Computed values

| formula | symmetry | theory | 3d-projected local density of states at the Fermi level per eV per titanium atom | 4d-projected local density of states at the Fermi level per eV per molybdenum atom | 3p-projected local density of states at the Fermi level per eV per aluminum atom |
|---|---|---|---|---|---|
| orthorhombic Ti6MoAl5 | Cmmm, orthorhombic | r2SCAN | 1.30 | 0.34 | 0.13 |